Simulation summary

At the r²SCAN+D4 level, L-FOSb shows a cell volume of 202.8 Å³ and a number of formula units Z of 4. According to DFT-LDA, Li2CaOSe in P4/mmm has a unit-cell volume (Z = 1) of 73.22 Å³ and a volume per atom of 14.64 Å³. At the DFT-LDA level, tetragonal AlCu2Ti3 in P4/mmm shows a unit cell volume of 83.42 Å³, a number of atoms in the cell of 6 and a volume per atom of 13.90 Å³. At the r²SCAN+U level, monoclinic Li5O6Pu in C2/m shows a cell volume (Z = 2) of 225.1 Å³. According to MACE-MPA-0 (machine-learned potential), orthorhombic Ag5BiS4 in Cmc21 has a volume of the conventional unit cell of 907.4 Å³ and a number of formula units Z of 4. According to r²SCAN+rVV10, orthorhombic MgS2Y4 in Cmcm has a unit cell volume (28 atoms) of 709.2 Å³. According to rVV10, orthorhombic SSeSn in Pccm has a volume of the unit cell (12 atoms) of 373.1 Å³. At the hybrid DFT (HSE06) level, tetragonal Al2TiW2 in P4/mbm shows a unit cell volume (10 atoms) of 152.7 Å³ and a volume per atom of 15.27 Å³.